DFT results

Within at 1550 nm, r²SCAN carried to HSE06's gap by Miller's rule, strontium mercury chloride (SrHgCl₄) (space group I4̄2m, No. 121) (wavelength: 1550) is found to have a maximum phase-matched d_eff at 1550 nm of 0.00 pm/V, a d_eff²/n³ for phase-matched SHG at 1550 nm of 0.00 pm²/V², an orientationally averaged second-order non-linear coefficient d for a 1550 nm pump of 2.00 pm/V and a second-order nonlinear coefficient d at 1550 nm for identically polarised fields, maximised over direction of 2.74 pm/V.
ordered Cd₀.₅Zn₀.₅TiO₃ (space group R3, No. 146) (wavelength: 1550) was studied in at 1550 nm, r²SCAN carried to HSE06's gap by Miller's rule, where its maximum phase-matched d_eff at 1550 nm equals 2.37 pm/V, its d_eff²/n³ for phase-matched SHG at 1550 nm equals 0.50 pm²/V², its orientationally averaged second-order non-linear coefficient d for a 1550 nm pump equals 7.47 pm/V and its second-order nonlinear coefficient d at 1550 nm for identically polarised fields, maximised over direction equals 16.02 pm/V.